First-principles data

HSE06 hybrid DFT gives AgHg2GaSe4 (space group I-42m) a cell volume V of 436.0 Å³ and a number of atoms in the cell of 16.
r2SCAN meta-GGA predicts that ScAgS2O8 (space group C2/m) has a cell volume V of 327.8 Å³ and a number of atoms in the cell of 24.
DFT-LDA predicts that AuNiCa2N (space group P4/mmm) has a cell volume V of 84.24 Å³ and a number of atoms in the cell of 5.
PET-OMat-S (machine-learned potential) gives VB (space group Fm-3m) a cell volume V (8 atoms) of 78.61 Å³.
r2SCAN meta-GGA gives Sn4CuCo2Ni (space group C2/m) a cell volume V of 275.0 Å³, a number of atoms in the cell of 16 and a volume per atom of 17.19 Å³.
r²SCAN+D3(BJ) gives Zn3Cd3S2Te4 (space group Cm) a cell volume V of 671.1 Å³, a number of atoms in the cell of 24 and a volume per atom of 27.96 Å³.
DFT (PBEsol) gives MgSb2 (space group Immm) a cell volume V (Z = 4) of 306.9 Å³.
DFT (PBEsol) predicts that CuAuY2Sb4 (space group P-4m2) has a cell volume V (8 atoms) of 181.3 Å³.
revPBE gives Nb (space group Im-3m) a cell volume V (2 atoms) of 36.93 Å³.
rev-vdW-DF2 gives IrAuY2 (space group Fm-3m) a cell volume V of 338.8 Å³ and a number of atoms in the cell of 16.
SevenNet-0 (machine-learned potential) gives ordered TaW0.5Mo0.5 (space group Immm) a cell volume V of 136.2 Å³ and a number of atoms in the cell of 8.
SevenNet-0 (machine-learned potential) gives Co3Ni2Cu (space group C2/m) a cell volume V (12 atoms) of 133.4 Å³.
r2SCAN meta-GGA gives Na3SbSeS3 (space group R3m) a cell volume V (hexagonal axes) of 576.7 Å³ and a number of formula units Z of 3.
r2SCAN meta-GGA gives TaUBiO6 (space group P-1) a cell volume V of 243.4 Å³ and a number of formula units Z of 2.
DFT (PBE) gives TaHfO4 (space group R-3m) a cell volume V (hexagonal axes) of 192.1 Å³ and a number of formula units Z of 3.
r2SCAN meta-GGA gives Ta2Sc5N8 (space group Cmcm) a cell volume V (Z = 4) of 669.6 Å³.
r2SCAN meta-GGA gives La2Co3Si5 (space group Ibam) a cell volume V (Z = 4) of 645.6 Å³ and a volume per atom of 16.14 Å³.
DFT (PBEsol) gives MoTeSe (space group Pmn21) a cell volume V (6 atoms) of 125.0 Å³.
SevenNet-0 (machine-learned potential) predicts that GeHfO2S (space group P4/mmm) has a cell volume V (Z = 1) of 83.71 Å³.
DFT (PBEsol) predicts that ordered Zr0.5Ti0.5O2 (space group Pmc21) has a cell volume V (12 atoms) of 220.8 Å³.
DFT (PBEsol) gives WRbO3 (space group Pm-3m) a cell volume V (5 atoms) of 62.30 Å³.
r2SCAN meta-GGA gives SrNaAs (space group F-43m) a cell volume V of 373.1 Å³, a number of atoms in the cell of 12 and a volume per atom of 31.09 Å³.
PET-OMAD-S (machine-learned potential) gives Au5Sn (space group C2/m) a cell volume V of 214.9 Å³ and a number of atoms in the cell of 12.
HISS gives GeCSi6 (space group Pm) a cell volume V of 139.0 Å³, a number of formula units Z of 1 and a volume per atom of 17.38 Å³.